Computed values

We ran r²SCAN+rVV10 on CsBa2I4Cl (I4/mcm) (remark: without LO-TO splitting) and found that its highest zone-center phonon is 135 cm⁻¹.